At the r²SCAN level, TiPdAg in P4/nmm, #129 shows a volume of the unit cell of 97.50 Å³ and a number of atoms in the cell of 6.

At the GGA-PBE level, B3NP2 in P3m1, #156 shows a volume of the unit cell of 118.4 Å³, a number of atoms in the cell of 12 and a volume per atom of 9.865 Å³.

At the SevenNet-0 (machine-learned potential) level, BaTa4S6 in P4/mmm shows a unit cell volume (11 atoms) of 218.5 Å³ and a volume per atom of 19.86 Å³.

According to PET-MAD-S 1.6 (machine-learned potential), Ba3SrTa4Ir4 in I4mm, #107 has a volume of the conventional unit cell of 674.5 Å³, a number of formula units Z of 2 and a volume per atom of 28.10 Å³.

According to r²SCAN, MgHfZr2N in P4/mmm has a volume of the unit cell of 91.05 Å³, a number of atoms in the cell of 5 and a volume per atom of 18.21 Å³.

According to LDA, Cs2KInBr2Cl2 in P2/m, #10 has a cell volume V (Z = 1) of 284.3 Å³.

At the r²SCAN level, Mg3VRh4 in P4/mmm shows a volume of the conventional unit cell (8 atoms) of 115.3 Å³.

At the PET-MAD-S 1.6 (machine-learned potential) level, In2AlNSb2 in P3m1 shows a unit cell volume (6 atoms) of 154.8 Å³.